Simulation summary

derived from HSE06, and from the study of doping limits (r2SCAN, against HSE06's band edges) predicts that chalcopyrite BeSnP2 has a Fermi energy range ΔEF between the two doping limits of 1.80 eV.